Computed values

Formula, Symmetry, Theory, Result
LiCl, P63mc, r2SCAN, volume of the conventional unit cell 81.76 Å³; number of formula units Z 2; volume per atom 20.44 Å³
Sc₄Te₃S₄, #12, PBEsol, volume of the conventional unit cell (Z = 2) 499.3 Å³
indium monoantimonide, #59, PET-OMat-S (machine-learned potential), volume of the conventional unit cell (Z = 2) 114.5 Å³; volume per atom 28.62 Å³
Fr₂RbBiH₂F₄, #139, PBEsol, volume of the conventional unit cell (20 atoms) 468.6 Å³
Sr₃HfZr₂O₉, #123, PBE, volume of the conventional unit cell 216.4 Å³; number of formula units Z 1
VW2Cr, P4/mmm, r2SCAN, volume of the conventional unit cell 56.04 Å³; number of formula units Z 1
NdMnGe, #62, r2SCAN, volume of the conventional unit cell (Z = 4) 258.8 Å³; volume per atom 21.57 Å³
cubic Mn₂RuSn, #216, r2SCAN, volume of the conventional unit cell (Z = 4) 247.0 Å³
ZnGaAlTe₄, #82, r2SCAN, volume of the conventional unit cell (Z = 2) 433.6 Å³
ordered InP₀.₈₇₅As₀.₁₂₅, #216, r2SCAN, volume of the conventional unit cell 1670 Å³; number of atoms in the cell 64; volume per atom 26.09 Å³
In₂SnGeSe₄, #10, PBEsol, volume of the conventional unit cell (8 atoms) 193.9 Å³; volume per atom 24.24 Å³
caesium auride, #225, r2SCAN+rVV10, volume of the conventional unit cell 362.9 Å³; number of formula units Z 4
KMg₄Bi₃, #166, PBEsol, "volume of the conventional unit cell (hexagonal axes, 24 atoms) 760.4 Å³"
Cs2Hg3Sn2S8, P-1, HSE12s, volume of the conventional unit cell (Z = 1) 475.7 Å³
ZrTa₃Al₂, #42, r2SCAN, volume of the conventional unit cell 429.5 Å³; number of formula units Z 4
BiSbSe₃, #31, HSE06+D3(BJ), volume of the conventional unit cell (20 atoms) 522.5 Å³; volume per atom 26.12 Å³
Fe₂Zn₅, #12, r2SCAN, volume of the conventional unit cell (14 atoms) 186.9 Å³
Mg₂PtZn₃, #166, PET-OMat-S (machine-learned potential), volume of the conventional unit cell (hexagonal axes) 294.6 Å³; number of formula units Z 3; volume per atom 16.37 Å³
Nb2Ir6AlSi3, I4mm, GAM, volume of the conventional unit cell 333.3 Å³; number of formula units Z 2
C₈H₂₄N₆NiO₄, #2, LDA+U, volume of the conventional unit cell (43 atoms) 309.1 Å³
PdHgO₂, #14, PBEsol, volume of the conventional unit cell 115.8 Å³; number of atoms in the cell 8; volume per atom 14.48 Å³
TiNb6N7, R-3m, PET-OMat-S (machine-learned potential), "volume of the conventional unit cell (hexagonal axes, Z = 3) 455.2 Å³"
Nb₂WMo₄, #42, PET-OMAD-S (machine-learned potential), volume of the conventional unit cell (28 atoms) 446.3 Å³
MgAl₂Si₂O₈, #2, r2SCAN+rVV10, volume of the conventional unit cell 614.1 Å³; number of formula units Z 4
TaNbMo, #139, r2SCAN, volume of the conventional unit cell (Z = 8) 410.7 Å³; volume per atom 17.11 Å³
LuAgOTe, #129, r2SCAN, volume of the conventional unit cell 158.6 Å³; number of atoms in the cell 8
BaCo2As2, I4/mmm, PBEsol, volume of the conventional unit cell 186.5 Å³; number of formula units Z 2; volume per atom 18.65 Å³
WNb₂VO₈, #6, PBEsol, volume of the conventional unit cell (12 atoms) 132.5 Å³
SrCa2WO6, R3, r2SCAN, volume of the conventional unit cell (hexagonal axes) 407.1 Å³; number of formula units Z 3
K₂LiCrCl₆, #164, r2SCAN+U, volume of the conventional unit cell 247.0 Å³; number of formula units Z 1
B5P2AsBi2, C2, PBEsol, volume of the conventional unit cell (20 atoms) 297.2 Å³
AgHg₂InSe₄, #121, HSE06, volume of the conventional unit cell (Z = 2) 461.4 Å³